Zr3Ti3GeSi2 (P-62m), (10-10) surface, 6.1 Å film; r2SCAN; surface energy 2.49 J/m^2
Mn3Co4Si (I4/mmm), (001) surface; r2SCAN; surface energy 2.29 J/m^2